DFT results

| Formula | Space group | System | Method | Mean isomer shift δ (vs. α-Fe) [mm/s] |
|---|---|---|---|---|
| C₁₂H₁₂Fe₂O₈S₂ | P1̄ | 57Fe Mössbauer parameters | r2SCAN+rVV10 | -0.21 |